Calculated properties

With r2SCAN meta-GGA, we obtain for ScIr3B2 (space group P6/mmm, No. 191) a width of the hyperbolic range of photon energy of 0.00 eV, a chroma C* of 1, a lightness L* of 73, a redness a* of 0.00, a yellowness b* of -1 and a least plasma energy over polarisations of 3.71 eV.